Q: What does DFT (r2SCAN) give for monoclinic CuNbTi [P2_1/m]?
A: The enthalpy of formation is 0.0 eV per atom.

Q: What does r²SCAN+rVV10 give for Sc2S [P63/mmc]?
A: The enthalpy of formation is -1.4 eV per atom.